{"formula": "cubic Zn₂C", "sg": "Fm-3m", "xc": "PET-OMat-S (machine-learned potential)", "volume of the unit cell (12 atoms) [Å³]": 142.5, "volume per atom [Å³]": 11.87}
{"formula": "NaMn3O6", "sg": "C2/m", "xc": "DFT-PBEsol", "volume of the unit cell (20 atoms) [Å³]": 234.0}
{"formula": "rhombohedral ordered BaS₀.₅Se₀.₅", "sg": "R3m", "xc": "DFT-HSE06", "volume of the unit cell (hexagonal axes, 12 atoms) [Å³]": 414.0}
{"formula": "tetragonal Na₂HCl", "sg": "P4/mmm", "xc": "PET-MAD-S 1.6+D3(BJ) (machine-learned potential)", "volume of the unit cell (4 atoms) [Å³]": 76.34, "volume per atom [Å³]": 19.08}
{"formula": "LuScW2N6", "sg": "Pc", "xc": "DFT-r2SCAN", "volume of the unit cell (20 atoms) [Å³]": 227.0}
{"formula": "trigonal C₅Ge₄Si₃", "sg": "P3m1", "xc": "r2SCAN+SOC", "volume of the unit cell [Å³]": 152.3, "number of formula units Z": 1}
{"formula": "MgMoS4", "sg": "P2/c", "xc": "DFT-PBEsol", "volume of the unit cell [Å³]": 237.8, "number of atoms in the cell": 12, "volume per atom [Å³]": 19.82}
{"formula": "tetragonal TmTe₂", "sg": "P4/nmm", "xc": "r2SCAN+rVV10", "volume of the unit cell (6 atoms) [Å³]": 167.9, "volume per atom [Å³]": 27.98}
{"formula": "Cs2PbHgCl6", "sg": "Fm-3m", "xc": "r2SCAN+rVV10", "volume of the unit cell (Z = 4) [Å³]": 1291}
{"formula": "trigonal Ni₂Ga₃", "sg": "P-3m1", "xc": "DFT-PBE", "volume of the unit cell (Z = 1) [Å³]": 70.63, "volume per atom [Å³]": 14.13}
{"formula": "ScB4N5", "sg": "Imm2", "xc": "DFT-PBEsol", "volume of the unit cell [Å³]": 142.4, "number of atoms in the cell": 20}
{"formula": "hexagonal Cu₃Y₃SiGe₂", "sg": "P-62m", "xc": "PET-OMat-S (machine-learned potential)", "volume of the unit cell [Å³]": 166.8, "number of formula units Z": 1}
{"formula": "RbZn2(BO3)F2", "sg": "R32", "xc": "r2SCAN+rVV10", "volume of the unit cell (hexagonal axes) [Å³]": 349.1, "number of atoms in the cell": 27}
{"formula": "monoclinic PuCuRbBr₆", "sg": "C2/c", "xc": "r2SCAN+U+rVV10", "volume of the unit cell (Z = 4) [Å³]": 1257}
{"formula": "HfZr3CN3", "sg": "P3m1", "xc": "optB88-vdW", "volume of the unit cell [Å³]": 98.86, "number of atoms in the cell": 8}
{"formula": "tetragonal FeMnMg₁₄O₁₆", "sg": "P4/mmm", "xc": "r2SCAN+U", "volume of the unit cell (Z = 1) [Å³]": 303.7, "volume per atom [Å³]": 9.490}
{"formula": "triclinic ZrIn₂Tl₂Te₄", "sg": "P-1", "xc": "DFT-PBEsol", "volume of the unit cell (Z = 1) [Å³]": 276.9}
{"formula": "trigonal HfSTe", "sg": "P3m1", "xc": "PBE+D3(BJ)", "volume of the unit cell (Z = 1) [Å³]": 75.35}
{"formula": "rhombohedral KIO₃ (potassium iodate)", "sg": "R3c", "xc": "r2SCAN+rVV10", "volume of the unit cell (hexagonal axes, Z = 6) [Å³]": 513.0, "volume per atom [Å³]": 17.10}
{"formula": "orthorhombic ZrHfMgBaO₆", "sg": "Pmmm", "xc": "SevenNet-l3i5 (machine-learned potential)", "volume of the unit cell [Å³]": 144.8, "number of formula units Z": 1, "volume per atom [Å³]": 14.48}
{"formula": "rhombohedral K₂HCl", "sg": "R-3m", "xc": "PET-OMAD-S (machine-learned potential)", "volume of the unit cell (hexagonal axes, 12 atoms) [Å³]": 318.8, "volume per atom [Å³]": 26.57}
{"formula": "Ga4P3Sb", "sg": "Amm2", "xc": "DFT-PBE", "volume of the unit cell [Å³]": 368.2, "number of formula units Z": 2}
{"formula": "orthorhombic FeCuSrO₃", "sg": "Amm2", "xc": "DFT-PBEsol", "volume of the unit cell [Å³]": 155.8, "number of formula units Z": 2}
{"formula": "NbB3", "sg": "R-3m", "xc": "DFT-r2SCAN", "volume of the unit cell (hexagonal axes) [Å³]": 215.9, "number of atoms in the cell": 24, "volume per atom [Å³]": 8.998}
{"formula": "trigonal Cu₃LiSi₂", "sg": "P-3m1", "xc": "PET-MAD-S 1.6 (machine-learned potential)", "volume of the unit cell [Å³]": 170.1, "number of atoms in the cell": 12}
{"formula": "hexagonal PdPt", "sg": "P-6m2", "xc": "PET-OMAD-S (machine-learned potential)", "volume of the unit cell [Å³]": 29.59, "number of formula units Z": 1}
{"formula": "BaCd2O3", "sg": "Pmmn", "xc": "r2SCAN+rVV10", "volume of the unit cell [Å³]": 189.7, "number of formula units Z": 2}
{"formula": "cubic strontium stannate", "xc": "DFT-r2SCAN", "volume of the unit cell [Å³]": 67.28, "number of atoms in the cell": 5, "volume per atom [Å³]": 13.46}
{"formula": "monoclinic AsOFCl₂", "sg": "P2₁/c", "xc": "r2SCAN+D3(BJ)", "volume of the unit cell [Å³]": 445.2, "number of atoms in the cell": 20}
{"formula": "cubic AuFe₄Hf", "sg": "F-43m", "xc": "SCAN+rVV10", "volume of the unit cell [Å³]": 322.8, "number of formula units Z": 4, "volume per atom [Å³]": 13.45}
{"formula": "orthorhombic GaAgSeTe", "sg": "I2₁2₁2₁", "xc": "DFT-HSE06", "volume of the unit cell [Å³]": 447.3, "number of formula units Z": 4}
{"formula": "HfTi3O8", "sg": "C2/m", "xc": "AM05", "volume of the unit cell [Å³]": 261.2, "number of formula units Z": 2}